Simulation summary

C13H10Cl2O3 in P-1 by r2SCAN with spin–orbit coupling → valence spin splitting 0.00 meV, valence spin splitting coefficient α 0.00 eV Å, conduction spin splitting 0.00 meV, conduction spin splitting coefficient α 0.00 eV Å
BaAlSnH in P3m1 by HSE06 hybrid DFT → lattice constant a 4.587 Å, lattice constant c 5.335 Å, density 4.851 g/cm³, mean distance to the nearest neighbour 2.218 Å, mean distance from Al to its nearest neighbour 1.723 Å
ordered Sn0.5Ge0.5Te2 in P-42c by MACE-MPA-0 (machine-learned potential) → lowest optical phonon at the zone centre (negative if imaginary) 27.19 cm⁻¹
ZrTiSe in P4/nmm by r2SCAN meta-GGA → bulk modulus 85 GPa
ordered MgTe0.75Se0.25 in R3m, n-type carriers by r2SCAN with spin–orbit coupling → highest power factor over relaxation time (with a coefficient of at least 100 microvolt per K, 300 K) 1.9 ×10¹⁰ W/(m K² s), highest power factor over relaxation time (with a coefficient of at least 100 microvolt per K, 600 K) 5.2 ×10¹⁰ W/(m K² s), highest power factor over relaxation time (with a coefficient of at least 100 microvolt per K, 900 K) 22 ×10¹⁰ W/(m K² s)
Ti6VNi5 in P2/m by r2SCAN meta-GGA → resistivity times mean free path along worst axis 23.3 ×10⁻¹⁶ Ω m², spin polarisation of current -30 %
Ni3GaTe2 in P63/mmc by r2SCAN+rVV10 → elastic constant (C11) 169 GPa, elastic constant (C12) 82.1 GPa, elastic constant (C13) 15.5 GPa, elastic constant (C33) 56.5 GPa, elastic constant (C44) 16.0 GPa
ordered Mg0.25Hg0.75S in P-43m, point defect Mn_Mg by r2SCAN+rVV10 with HSE06 band edges → zero phonon line (electron capture at charge +1) 1.08 eV, relaxation energy (electron capture at charge +1) 0.34 eV, mean phonon energy (electron capture at charge +1) 30 meV, emission peak if radiative (electron capture at charge +1) 0.74 eV